Compound; Space group; System; Functional; Remark; Result
Wadsley–Roth Nb₉O₂₁(PO₄); I-4, No. 82; N_O, 8g (0.05, 0.12, -0.0); r²SCAN with HSE06 band edges; By its imaginary polar vibration the perfect crystal would distort at 0 K, and these numbers are for the undistorted form; free-to-bound emission linewidth at 300 K (electron capture in charge state 0) 0.73 eV
K2NiF4-type dicalcium germanate; -; N_O, 4c lattice site at (0, 0.5, 0) in reduced coordinates; r²SCAN with HSE06 band edges; further charges may be stable; free-to-bound emission linewidth at 300 K (electron capture in charge state 0) 0.72 eV
Sr₅Al₂Sb₆; Pnma, No. 62; Sn_Sb, 4c lattice site at (0.5, 0.25, 0.91) in reduced coordinates; r²SCAN+rVV10 with HSE06 band edges; -; free-to-bound emission linewidth at 300 K (electron capture in charge state 0) 0.23 eV
ordered Hf₀.₈₇₅Zr₀.₁₂₅O₂; P-1, No. 2; V_Hf, Wyck. 2i, x/a = 0.33, y/b = 0.09, z/c = 0.97; r²SCAN with HSE06 band edges; -; free-to-bound emission linewidth at 300 K (electron capture in charge state -3) 0.76 eV
CsErCdTe₃; Cmcm, No. 63; V_Cd; r²SCAN+rVV10 with HSE06 band edges; -; free-to-bound emission linewidth at 300 K (electron capture in charge state -1) 0.40 eV
K2GeF6; P-3m1; Al on Ge's site; r²SCAN with HSE06 band edges; further charges may be stable; free-to-bound emission linewidth at 300 K (electron capture in charge state 0) 1.04 eV
α-divanadium pentoxide; Pmmn, No. 59; Liᵢ; r²SCAN+rVV10 with HSE06 band edges; further charges may be stable; emission FWHM at 300 K for hole capture in charge state 0 0.43 eV
wurtz-stannite Li₂CdSiS₄; -; Ni_Li; r²SCAN with HSE06 band edges; further charges may be stable; free-to-bound emission linewidth at 300 K (electron capture in charge state +1) 0.35 eV
strontium trisulfide; Aea2, No. 41; Br_S, site 8b, x/a = 0.14, y/b = 0.17, z/c = 0.64; r²SCAN+rVV10 with HSE06 band edges; further charges may be stable; free-to-bound emission linewidth at 300 K (electron capture in charge state 0) 0.40 eV
CsLiHgTe₂; I-4m2, No. 119; Teᵢ; r²SCAN+rVV10 with HSE06 band edges; -; free-to-bound emission linewidth at 300 K (electron capture in charge state +1) 0.37 eV
ZrO2; Pca21; Al on Zr's site; r²SCAN with HSE06 band edges; further charges may be stable; free-to-bound emission linewidth at 300 K (electron capture in charge state 0) 0.71 eV
ZnGa₂GeN₄; I-42m, No. 121; Li_Zn; r²SCAN with HSE06 band edges; further charges may be stable; free-to-bound emission linewidth at 300 K (electron capture in charge state 0) 0.51 eV
PtP2S6; C2; As on S's site, site 4c at 0.24 0.16 0.24; r²SCAN+rVV10 with HSE06 band edges; -; free-to-bound emission linewidth at 300 K (electron capture in charge state +1) 0.45 eV
delta-tungstia; -; Sb_W, Wyck. 2i, x/a = 0.25, y/b = 0.53, z/c = 0.72; r²SCAN with HSE06 band edges; -; free-to-bound emission linewidth at 300 K (electron capture in charge state 0) 0.65 eV
Mg2V2O7; P-1; Eu on Mg's site, site 2i at 0.07 0.29 0.58; r²SCAN with HSE06 band edges; -; emission FWHM at 300 K for hole capture in charge state 0 0.50 eV
zirconium trisulphide; Cmcm, No. 63; P_S, 8g (0.2, 0.91, 0.25); r²SCAN+rVV10 with HSE06 band edges; -; emission FWHM at 300 K for hole capture in charge state -1 0.27 eV
CsKZrS₃; C2/c, No. 15; Ba_Cs; r²SCAN+rVV10 with HSE06 band edges; further charges may be stable; emission FWHM at 300 K for hole capture in charge state 0 0.42 eV
SrMg₃TiN₄; I4₁/a, No. 88; V_Mg, 16f site at (0.02, 0.41, 0.56); r²SCAN with HSE06 band edges; -; free-to-bound emission linewidth at 300 K (electron capture in charge state -1) 0.38 eV
Ba₃SnP₃; P2₁/c, No. 14; N_P, 4e site (0.34, 0.03, 0.08); r²SCAN+rVV10 with HSE06 band edges; further charges may be stable; emission FWHM at 300 K for hole capture in charge state -2 0.35 eV
CdPtGeO₅; C2/c, No. 15; Ho_Cd; r²SCAN with HSE06 band edges; further charges may be stable; emission FWHM at 300 K for hole capture in charge state 0 0.56 eV
disilicon dinitride oxide; Cmc2₁, No. 36; Tiᵢ; HSE06; -; emission FWHM at 300 K for hole capture in charge state +1 0.63 eV
zinc gallium oxide; Imma, No. 74; V_Zn; r²SCAN with HSE06 band edges; further charges may be stable; free-to-bound emission linewidth at 300 K (electron capture in charge state -1) 0.60 eV
FeSbSe; P2₁/c, No. 14; V_Se; r²SCAN with HSE06 band edges; -; emission FWHM at 300 K for hole capture in charge state 0 0.18 eV
M'-type yttrium orthotantalate; -; N_O, 4g (0.27, 0.44, 0.99); r²SCAN with HSE06 band edges; further charges may be stable; free-to-bound emission linewidth at 300 K (electron capture in charge state 0) 0.69 eV